DFT results

TaMnIrPt (100) surface (No. 47), MnIr-terminated, with TaPt beneath
functional: r2SCAN meta-GGA
work function: 4.54 eV

Pt3Ge (001) surface (No. 140), terminated by 2 Pt, with PtGe beneath
functional: r2SCAN meta-GGA
work function: 5.33 eV